According to a dielectric-dependent hybrid + SOC, the β-(AlₓGa₁₋ₓ)₂O₃ (x = 0.125)/β-AlₓIn₁₋ₓGaO₃ (x = 0.75) heterojunction (substrate: β-Al₀.₂₅Ga₁.₇₅O₃(001)) has an electron barrier from the first layer into the second of 0.201 eV, a theoretical first layer's gap of 5.30 eV and a theoretical second layer's gap of 5.55 eV.
At the r²SCAN level, ZnBeTe₂ in I-42d, tetragonal shows an electronic permittivity by r2SCAN of 7.38.
According to DSH, Cs₈Tl₄Rh₄BrCl₂₃ in P4mm, tetragonal (remark: doubtful: the step to a band edge, which was taken from another method's bands, may not hold here) has a theoretical widest gap near the Fermi level of 5.147 eV and a theoretical gap between filled and empty levels of 5.147 eV.
According to r2SCAN+U shifted to the HSE06 gap, Mo₂P₄O₁₅ in P2₁, monoclinic has a refractive index at long wavelengths of 1.76, an electronic permittivity of 3.09, a refractive index at 589 nm of 1.79, a birefringence at long wavelengths of 0.099, a birefringence at 589 nm of 0.109 and a Abbe number of 28.
At the r²SCAN level, Y2TiPt3Ge4 in P-4m2 shows a reflectance (450 nm) of 45 %, a reflectance (550 nm) of 51 %, a reflectance (633 nm) of 51 % and a reflectance (650 nm) of 52 %.
At the r2SCAN+rVV10 with HSE06 band edges level, tetragonal HgCdTe₂(001) [zincblende (100)] with a cubic K₂O(110) overlayer shows a valence offset (film less substrate) of -0.16 eV and a conduction offset (film less substrate) of 2.62 eV.
At the r2SCAN+U level, Fe(SO₄)F in C2/c, monoclinic (for T = 300 K) shows a median speed (heat carriers along the best direction) of 2.8 km/s and a median lifetime (heat carriers along the best direction) of 5.7 ps.
At the rSCAN level, SrCu₂GeS₄ in I-42m, tetragonal shows a theoretical band gap of 1.14 eV. As measured, SrCu2GeS4 (trigonal) has a band gap of 2.8 eV.
According to r2SCAN+U+rVV10, TiOF in Pmmn, orthorhombic has a nearest neighbours (Ti–O) of 1.96 Å and a nearest neighbours (Ti–F) of 2.03 Å.
At the WC level, CdHg₂S₂Se in R3m, rhombohedral (ε_biax = -2.25% in the (0001) plane) shows a volume of 26.0 Å³ per atom.
According to r2SCAN+rVV10, C₇H₁₃NO₄ in Pc, monoclinic has a volume of 7.8 Å³ per atom.
At the r2SCAN+rVV10 level, LaCmPo₆ in Amm2, orthorhombic shows a field gradient Vzz (La) of 0.32 ×10²¹ V/m², a field gradient's asymmetry (La) of 0.29, a quadrupole coupling size (La) of 1.58 MHz and a highest NQR line (La) of 0.337 MHz.
At the r²SCAN level, TlSrVO₄ in P2₁2₁2₁, orthorhombic (remark: signs depend on the cell's orientation) shows an electrons' part of the Pockels coefficient (r41) of -0.03 pm/V, an electrons' part of the Pockels coefficient (r52) of -0.03 pm/V and an electrons' part of the Pockels coefficient (r63) of -0.03 pm/V.
At the r²SCAN level, a neutral Ga monovacancy (VGa) in SrPd₅Ga₂ in Immm, orthorhombic (gallium chemical potential at its upper limit) shows a unrelaxed formation energy of 2.49 eV and a change of net moment of 0.0 μB.
At the r2SCAN with HSE06 band edges level, a Tb monovacancy (VTb) in TbSF in P4/nmm, tetragonal (Δμ at the growth limit of lowest defect ΔHf) (remark: further charges may be stable) shows a formation energy with Fermi level in mid gap of 2.70 eV.
At the r²SCAN level, ZrBeCd in Cmcm, orthorhombic shows a mean Bader charge (Zr) of 1.21 e and a mean Bader charge (Cd) of -0.60 e.
At the r²SCAN level, Au₆CuSn₁₂ in R-3, rhombohedral (remark: doubtful) shows a density of states within about 0.4 eV of the Fermi level of 0.373 states/eV per atom.
At the r2SCAN+rVV10 level, C17H19NO2 in P21 shows an electron effective mass of 5.90 electron masses.
At the PBEsol+DMFT level, V12PbAs3 in Fm-3 shows a largest lasting moment of a d shell in the paramagnet of 0.179 μB, a largest instantaneous moment of a d shell of 1.883 μB and a mass enhancement of the quasiparticles of 1.302.
At the r2SCAN with HSE06 band edges level, a Mg atom occupying a Cu lattice site (MgCu) in chalcopyrite-type CuPN₂ shows a transition level above valence band (+1/0) of 3.23 eV and a transition level below conduction band (+1/0) of 0.05 eV.
At the r²SCAN level, MgRh₂Zn₈ in C2/m, monoclinic shows a volume of 14.7 Å³ per atom.
At the r2SCAN+rVV10 level, Sr₂ZnSbP in P2₁/m, monoclinic shows a mean on site force constant (Sr) of 67 N/m, a mean on site force constant (Zn) of 99 N/m, a mean on site force constant (Sb) of 81 N/m and a mean on site force constant (P) of 126 N/m.
According to r2SCAN+rVV10, C₈H₇BF₃K in Pca2₁, orthorhombic has a hole mass (along a) of 18 m_e and a hole mass (along c) of 23 m_e.
According to r2SCAN+U, BaGaWO₅ in C2/c, monoclinic has a mean spins with what they induce (W) of 1 μB.